Computed values

With r²SCAN, we obtain for a Cl substitutional on S (ClS) (next to 2 S) in monoclinic TlNaS₃ in Cm (1 out of 18) a ⟨d⟩ from the doped site to its 2 NNs of 2.674 angstrom and a relative change in volume per atom of 5.474 %.